DFT results

Within DD-r²SCANH, orthorhombic perovskite GaHoO₃ (remark: 4f levels left out) is found to have a calculated bandgap energy of 6.95 eV.
Within DFT (r2SCAN), MnFeNi10 (space group C2/m) is found to have an E_f of -0.11 eV/atom.